First-principles data

| crystal | case | method | remark | result |
|---|---|---|---|---|
| Tl in contact with β-Ga$_{2}$O$_{3}$(100) | - | r²SCAN with HSE06 band edges | this method failed its lab check | φ$_{Bn}$ 0.28 eV; φ$_{Bp}$ 3.91 eV |
| YS in contact with 4H-SiC(000-1) | - | r²SCAN with HSE06 band edges | this method failed its lab check | φ$_{Bn}$ 2.97 eV; φ$_{Bp}$ 0.17 eV |
| Pb(111)/rock salt-type CaO(001) stack | - | r²SCAN+rVV10 with HSE06 band edges | - | φ$_{Bn}$ 2.96 eV |
| rhombohedral LaAlO$_{3}$(11-20) covered by orthorhombic Fe$_{3}$C(011) | - | r²SCAN+rVV10 with HSE06 band edges | this method failed a lab check: a barrier's change between two metals on one substrate | φ$_{Bn}$ 1.31 eV; φ$_{Bp}$ 3.94 eV |
| RhO2 on diamond(111) | - | r²SCAN with HSE06 band edges | this method failed its lab check | φ$_{Bn}$ 4.33 eV; φ$_{Bp}$ 0.97 eV |
| orthorhombic AlGaN$_{2}$(100) [wurtzite (11-20)] covered by β′-NbRu(111) | - | r²SCAN+rVV10 with HSE06 band edges | this method failed a lab check: a barrier's change between two metals on one substrate | φ$_{Bn}$ 1.79 eV; φ$_{Bp}$ 2.60 eV |
| TiN contact, (111) face, on the (0001) face of 4H-SiC, with arsenic on silicon sites at the interface | at a coverage of 3.05 × 10¹⁴ atoms cm⁻² | r2SCAN | the cell has a built-in field; a lone dopant may differ; an idealized interface; this method failed its lab check on Si and Ge | n-type Schottky barrier height 0.35 eV; Φ$_{Bp}$ 2.25 eV |
| Nb$_{3}$Ga$_{2}$ in contact with Ge(001) | - | r²SCAN with HSE06 band edges | this method failed its lab check | φ$_{Bn}$ 0.57 eV; φ$_{Bp}$ 0.09 eV |
| ZrSi$_{2}$ in contact with 4H-SiC(0001) | - | r²SCAN with HSE06 band edges | this method failed its lab check | φ$_{Bn}$ 0.78 eV; φ$_{Bp}$ 2.35 eV |